DFT results

Compound & Space group & Functional & Electrons per atom (filled shells, Ge 4s) & Band centre from the valence band top (filled shells, Ge 4s) [eV] & Electrons per atom (filled shells, Ge 4p) & Band centre from the valence band top (filled shells, Ge 4p) [eV] & Electrons per atom (filled shells, F 2p) & Band centre from the valence band top (filled shells, F 2p) [eV] \\
\hline
CsTlGeF6 & P312 & r2SCAN & 0.5 & -7.44 & 0.7 & -4.51 & 5.6 & -2.60 \\